Computed values

VPd4Zn [P4/mmm] by r²SCAN → shear modulus 56.4 GPa, Young's modulus of elasticity 152 GPa, Poisson ratio (ν) 0.35, ρ<sub>calc</sub> 10.4 g cm⁻³, bulk modulus of elasticity 167 GPa, universal elastic anisotropy index 1.8